Crystal  Symmetry  Method  Result
ScV<sub>4</sub>Al<sub>8</sub>  I4/mmm  DFT (r2SCAN)  plasma frequency 2.10 eV; RMS Fermi velocity 3.30 ×10⁵ m/s; ρ·λ 42.3 ×10⁻¹⁶ Ω m²; smallest intraband plasma frequency 1.21 eV; maximum plasma frequency 2.43 eV; ρλ product along the best axis 32.9 ×10⁻¹⁶ Ω m²
ZrFe<sub>5</sub>Al<sub>7</sub>  Imm2  DFT (r2SCAN)  plasma frequency 3.11 eV; RMS Fermi velocity 3.47 ×10⁵ m/s; ρ·λ 20.1 ×10⁻¹⁶ Ω m²; smallest intraband plasma frequency 2.63 eV; maximum plasma frequency 3.48 eV; ρλ product along the best axis 16.8 ×10⁻¹⁶ Ω m²
RhPdZnIn  Pmmm  DFT (r2SCAN)  plasma frequency 4.90 eV; RMS Fermi velocity 8.12 ×10⁵ m/s; ρ·λ 17.3 ×10⁻¹⁶ Ω m²; smallest intraband plasma frequency 4.36 eV; maximum plasma frequency 5.80 eV; ρλ product along the best axis 12.0 ×10⁻¹⁶ Ω m²
La<sub>9</sub>Al<sub>3</sub>N<sub>2</sub>  P-3m1  DFT (r2SCAN)  plasma frequency 2.80 eV; RMS Fermi velocity 3.84 ×10⁵ m/s; ρ·λ 25.3 ×10⁻¹⁶ Ω m²; smallest intraband plasma frequency 2.65 eV; maximum plasma frequency 3.07 eV; ρλ product along the best axis 21.5 ×10⁻¹⁶ Ω m²
Ta<sub>10</sub>Al<sub>6</sub>B  P-31m  DFT (r2SCAN)  plasma frequency 2.79 eV; RMS Fermi velocity 2.89 ×10⁵ m/s; ρ·λ 20.9 ×10⁻¹⁶ Ω m²; smallest intraband plasma frequency 2.15 eV; maximum plasma frequency 3.76 eV; ρλ product along the best axis 12.7 ×10⁻¹⁶ Ω m²
Y<sub>2</sub>RhPd<sub>3</sub>Ge<sub>4</sub>  P-4m2  DFT (r2SCAN)  plasma frequency 4.46 eV; RMS Fermi velocity 5.12 ×10⁵ m/s; ρ·λ 13.5 ×10⁻¹⁶ Ω m²; smallest intraband plasma frequency 3.97 eV; maximum plasma frequency 4.68 eV; ρλ product along the best axis 12.1 ×10⁻¹⁶ Ω m²
ErTl  Pm-3m  DFT (r2SCAN)  plasma frequency 4.87 eV; RMS Fermi velocity 5.73 ×10⁵ m/s; ρ·λ 15.6 ×10⁻¹⁶ Ω m²
Ba<sub>6</sub>IrAg<sub>3</sub>  P2<sub>1</sub>/c  DFT (r2SCAN)  plasma frequency 1.45 eV; RMS Fermi velocity 2.40 ×10⁵ m/s; ρ·λ 60.4 ×10⁻¹⁶ Ω m²; smallest intraband plasma frequency 1.27 eV; maximum plasma frequency 1.63 eV; ρλ product along the best axis 48.2 ×10⁻¹⁶ Ω m²
orthorhombic half-doped LSMO (SrLaMn2O6)  Imm2  r2SCAN+U  plasma frequency 3.28 eV; RMS Fermi velocity 6.54 ×10⁵ m/s; ρ·λ 31.0 ×10⁻¹⁶ Ω m²; smallest intraband plasma frequency 2.98 eV; maximum plasma frequency 3.43 eV; ρλ product along the best axis 29.8 ×10⁻¹⁶ Ω m²
YNi<sub>2</sub>Sn  Pmma  DFT (r2SCAN)  plasma frequency 3.89 eV; RMS Fermi velocity 4.17 ×10⁵ m/s; ρ·λ 14.6 ×10⁻¹⁶ Ω m²; smallest intraband plasma frequency 3.25 eV; maximum plasma frequency 4.46 eV; ρλ product along the best axis 10.9 ×10⁻¹⁶ Ω m²
HfZrNiP  P21/m  DFT (r2SCAN)  plasma frequency 2.98 eV; RMS Fermi velocity 3.49 ×10⁵ m/s; ρ·λ 21.2 ×10⁻¹⁶ Ω m²; smallest intraband plasma frequency 1.81 eV; maximum plasma frequency 4.21 eV; ρλ product along the best axis 11.8 ×10⁻¹⁶ Ω m²
Ta2Ni3Pd4  C2/m  DFT (r2SCAN)  plasma frequency 3.25 eV; RMS Fermi velocity 3.21 ×10⁵ m/s; ρ·λ 15.8 ×10⁻¹⁶ Ω m²; smallest intraband plasma frequency 2.78 eV; maximum plasma frequency 3.66 eV; ρλ product along the best axis 12.7 ×10⁻¹⁶ Ω m²